[r²SCAN+U+rVV10] KIn2TiBr6 in P-1, triclinic: average Bader charge of K = 0.85 e, average Bader charge of In = 0.74 e, average Bader charge of Ti = 1.81 e, average Bader charge of Br = -0.69 e
[r²SCAN] Bi4V2O11 in Cm: average Bader charge of Bi = 2.00 e, average Bader charge of V = 2.25 e, average Bader charge of O = -1.14 e
[r²SCAN] Ba2CuZn3Sn4 in P-4m2, tetragonal: average Bader charge of Ba = 1.24 e, average Bader charge of Cu = -0.27 e, average Bader charge of Zn = -0.12 e, average Bader charge of Sn = -0.46 e
[r²SCAN] Y3C2Sb in P63/mmc, hexagonal: average Bader charge of Y = 1.77 e, average Bader charge of C = -2.17 e, average Bader charge of Sb = -0.97 e